Computed values

Calculations on Mn (space group Cmcm) with r²SCAN yield a Re(ε) at 633 nm of 3.2 and an Im(ε) at 633 nm of 11.
With r²SCAN, we obtain for Al3Ga7 (space group C2/m, no. 12) a Re(ε) at 633 nm of -62 and an Im(ε) at 633 nm of 18.
Calculations on Ni4ScSb (space group F-43m, no. 216) with r²SCAN yield a Re(ε) at 633 nm of 7.5 and an Im(ε) at 633 nm of 35.
Calculations on Ag3Mg2 (space group C2/m, no. 12) with r²SCAN yield a Re(ε) at 633 nm of -9.7 and an Im(ε) at 633 nm of 7.5.
With r²SCAN, we obtain for GaZnIrSr (space group R3m, no. 160) a Re(ε) at 633 nm of -8.0 and an Im(ε) at 633 nm of 11.
Calculations on Ti3Mn3Ge2Si (space group P-62m) with r²SCAN yield a Re(ε) at 633 nm of -0.01 and an Im(ε) at 633 nm of 24.
Calculations on Zn3Ir2Mg (space group Cmmm, no. 65) with r²SCAN yield a Re(ε) at 633 nm of -1.1 and an Im(ε) at 633 nm of 17.
With r²SCAN, we obtain for Al2Au5Ag5 (space group C2/m, no. 12) a Re(ε) at 633 nm of -16 and an Im(ε) at 633 nm of 9.1.
Calculations on Ta4Nb5Pd (space group P4/mmm) with r²SCAN yield a Re(ε) at 633 nm of -11 and an Im(ε) at 633 nm of 22.
Calculations on Al12Ga6Zn (space group R-3, no. 148) with r²SCAN yield a Re(ε) at 633 nm of -50 and an Im(ε) at 633 nm of 31.
With r²SCAN, we obtain for Pd3La2P (space group Fmmm, no. 69) a Re(ε) at 633 nm of 2.2 and an Im(ε) at 633 nm of 16.
Calculations on CaMg3Al8 (space group P3m1) with r²SCAN yield a Re(ε) at 633 nm of -27 and an Im(ε) at 633 nm of 27.
Calculations on SnMg4 (space group Imma, no. 74) with r²SCAN yield a Re(ε) at 633 nm of -30 and an Im(ε) at 633 nm of 25.
With r²SCAN, we obtain for Zr2N (space group R-3m, no. 166) a Re(ε) at 633 nm of -0.07 and an Im(ε) at 633 nm of 18.
With r²SCAN, we obtain for RuNbTi (space group Cmcm, no. 63) a Re(ε) at 633 nm of 10 and an Im(ε) at 633 nm of 38.
With r²SCAN, we obtain for IrY2Si3 (space group P63/mmc, no. 194) a Re(ε) at 633 nm of 4.0 and an Im(ε) at 633 nm of 18.
Calculations on Ni3Ti2Si4 (space group Cmce, no. 64) with r²SCAN yield a Re(ε) at 633 nm of 5.5 and an Im(ε) at 633 nm of 20.
With r²SCAN, we obtain for Al2PtPd2 (space group Cmc21, no. 36) a Re(ε) at 633 nm of -5.2 and an Im(ε) at 633 nm of 17.
Calculations on Ni6GeSi (space group P4/mmm, no. 123) with r²SCAN yield a Re(ε) at 633 nm of -9.0 and an Im(ε) at 633 nm of 18.
Calculations on GaZn3Hf4 (space group Pmmm, no. 47) with r²SCAN yield a Re(ε) at 633 nm of 0.21 and an Im(ε) at 633 nm of 19.
With r²SCAN, we obtain for SnTaRu2 (space group I4/mmm, no. 139) a Re(ε) at 633 nm of 25 and an Im(ε) at 633 nm of 11.
Calculations on ScAu4 (space group I4/m) with r²SCAN yield a Re(ε) at 633 nm of -0.93 and an Im(ε) at 633 nm of 27.
Calculations on Al2Zn15Mg2 (space group R-3m, no. 166) with r²SCAN yield a Re(ε) at 633 nm of -31 and an Im(ε) at 633 nm of 42.
With r2SCAN+rVV10, we obtain for rock-salt thorium monoselenide a Re(ε) at 633 nm of -9.7 and an Im(ε) at 633 nm of 5.4.